Computed values

- Hf2Ti3TaN6 [C2/m]: DFT (r2SCAN) DOS(E_F) 0.42 per eV per atom
- IrZn (0001) surface [P-6m2]: DFT (r2SCAN) surface energy γ 1.92 J m-2
- HfS [I4_1md]: RPA@r2SCAN E_f -1.68 eV per atom
- cristobalite-type GeO2 [P4_12_12], at 600 K: DFT (r2SCAN) κ_ph 2.9 W/(m·K), monoisotopic lattice thermal conductivity 2.9 W/(m·K), κ_L at 100 nm grain size 2.4 W/(m·K), thermal diffusivity α (lattice only) 1.1 mm²/s, constant-volume volumetric heat capacity ρc_v 2.51 MJ/(m³ K), heat-capacity-weighted mean anharmonic linewidth relative to frequency (%) 4.9